Simulation summary

Task: estimate the r2SCAN+rVV10 result for a film of FeB(110) on PdCoO₂(011̄2).
Answer: work of separation 2.67 J/m², shortest distance across 1.41 Å and contact potential -0.224 eV

Task: estimate the rVV10 result for AuGaTe₂ in P1, no. 1 (ε_biax = +1% in the (001) plane, all other strains zero).
Answer: lowest optical phonon at the zone centre (negative if imaginary) 24.86 cm⁻¹

Task: estimate the HSE06 result for Cs₂BeTe₂ in Ibam, no. 72.
Answer: calculated least direct gap 3.33 eV, calculated band gap with spin-orbit coupling 3.13 eV and calculated least direct gap with spin-orbit coupling 3.22 eV

Q: What does rVV10 give for NiGe in P4/nmm, no. 129?
A: The density of states within about 0.2 eV of the Fermi level is 0.351 states/eV per atom and the mean Fermi velocity is 5.421 10⁵ m/s.

Q: What does HSE06 + spin-orbit coupling give for holes in Y2CuInS4 in Cmcm?
A: The highest power factor over relaxation time (300 K) is 4.8 ×10¹⁰ W/(m K² s), the highest power factor over relaxation time (600 K) is 13 ×10¹⁰ W/(m K² s) and the highest power factor over relaxation time (900 K) is 22 ×10¹⁰ W/(m K² s).

Task: estimate the r2SCAN result for La₂ScCrS₆ in P2₁/c, no. 14 (at a temperature of 300 K).
Answer: median free path (heat carriers) 40 nm, median speed (heat carriers) 2.6 km/s and median lifetime (heat carriers) 14 ps

Task: estimate the r2SCAN result for Ag₃Cr₂O₈ in Cmce, no. 64.
Answer: mean Bader charge (Ag) 0.95 e, mean Bader charge (Cr) 2.17 e and mean Bader charge (O) -0.90 e

Task: estimate the r2SCAN result for Mn₂Au₃ in C2/m, no. 12.
Answer: sizes of spin moments (with spin-orbit coupling, Mn) 4.19 μB